Calculations on CsNi2S3 (P-3m1) with HSE06 yield a calculated min. direct gap of 1.54 eV and a calculated E_g^SOC of 1.30 eV. Calculations on Li2FeF4 (I4/m) with r2SCAN+U yield a calculated min. direct gap of 3.87 eV. Calculations on BaSrPdO₃ (barium strontium palladium oxide) (C2/m) with HSE06 yield a calculated min. direct gap of 2.28 eV and a calculated E_g^SOC of 2.01 eV. Calculations on Rb₂NpNb₃O₁₂ (rubidium neptunium niobium oxide) (R-3m) with HSE06 yield a calculated min. direct gap of 2.59 eV, a calculated E_g^SOC of 2.26 eV and a calculated lowest direct energy gap with spin–orbit effects of 2.26 eV.